Computed values

Co-Hg-Al compound Co₆Hg₃Al₂ (space group P6₃/mcm, no. 193) by DFT (PBE) → cell volume V 330.2 Å³, number of atoms in the cell 22, volume per atom 15.01 Å³